Cu3Ni2SbO6 [C2/m, no. 12], (010) face, on: cation
functional: r2SCAN+U
ΔE_ads(CO) at a metal/metalloid cation site: -0.69 eV